Calculated properties

Q: What does r²SCAN give for Rb2Au6SnPb (R3m)?
A: The theoretical band gap is 0.0 eV.

Q: What does HSE give for hexagonal RbLuSe2O6 (P63mc, #186)?
A: The theoretical band gap is 6.3 eV.

Q: What does HSE give for monoclinic In3AsTeSe2 (Cm, #8)?
A: The theoretical band gap is 1.1 eV.

Task: estimate the HSE result for cubic BeTe (F-43m, #216) (+0.5% [001] uniaxial strain).
Answer: theoretical band gap 2.7 eV
In the lab, unstrained BeTe (zinc blende, F-43m) shows a band gap of 2.8 eV (300 K, indirect, optical reflection).

Task: estimate the BEEF-vdW result for monoclinic Ru2V5 (C2/m, #12).
Answer: theoretical band gap 0.0 eV

Task: estimate the r²SCAN result for a film, in (11-20) orientation, of ScLaP2 (slab thickness of about 12 Å, surface indexed in the ordered cell).
Answer: theoretical band gap 0.0 eV

Q: What does r²SCAN give for rhombohedral Ag6Au (R-3m, #166) (external pressure of 5 GPa)?
A: The theoretical band gap is 0.0 eV.

Q: What does HSE give for orthorhombic WUCd2O8 (Cmmm, #65)?
A: The theoretical band gap is 3.3 eV.

Task: estimate the HSE result for monoclinic Cd2Zn2SSeTe2 (C2, #5) (m/n superlattice, m = 1, n = 1).
Answer: theoretical band gap 1.8 eV

Q: What does HSE give for rhombohedral DyCsS2 (R-3m, #166)?
A: The theoretical band gap is 0.0 eV.

Task: estimate the HISS+SOC result for the (100) surface of tetragonal NiHfGe2 (P4/nmm, #129) (9.5 Å thin film).
Answer: theoretical band gap 0.0 eV

Q: What does HSE give for orthorhombic Np2CoKS4 (Cmcm, #63)?
A: The theoretical band gap is 1.2 eV.

Task: estimate the HSE result for hexagonal Ru3Mg3Ge2Si (P-62m, #189).
Answer: theoretical band gap 0.0 eV

Task: estimate the N12-SX result for the (100) surface of tetragonal Al2MgGeN4 (I-42m, #121) (11.3 Å thin film).
Answer: theoretical band gap 1.0 eV

Q: What does r²SCAN+D4 give for monoclinic Si2HCl5 (P21/c, #14) (+2.4% [001] uniaxial strain)?
A: The theoretical band gap is 5.4 eV.

Q: What does HSE give for rhombohedral BaK2P2O7 (R32, #155)?
A: The theoretical band gap is 6.2 eV.